Calculated properties

Formula & Symmetry & System & Functional & Remark & Result \\
\hline
Cu$_{3}$MgFe$_{2}$O$_{8}$ & R$\bar{3}$m, #166 & evaluated at temperature T = 300 K & r²SCAN+U & metallic, and in good metals electrons carry most of the heat; the lattice part leaves out scattering by electrons, so may be too high & lattice thermal conductivity (a) 9.6 W/(m K); lattice thermal conductivity (b) 9.6 W/(m K); lattice thermal conductivity (c) 11 W/(m K) \\
Y$_{2}$Mn$_{2}$CoGa & C2/m, #12 & - & r2SCAN meta-GGA & - & shear modulus 43 GPa; Young's modulus 108 GPa \\
ScNi$_{2}$Al$_{2}$Si & Pmmn, #59 & - & r2SCAN meta-GGA & - & density 4.77 g/cm³; energy above competing phases 58 meV/atom; cohesive energy 4.89 eV/atom; states at Fermi level 0.49 per eV per atom \\
La$_{10}$As$_{3}$Se$_{7}$ & C2/m, #12 & - & r²SCAN+rVV10 & - & mean Bader basin volume (La) 23.3 Å³; mean Bader basin volume (As) 34.9 Å³; mean Bader basin volume (Se) 33.1 Å³ \\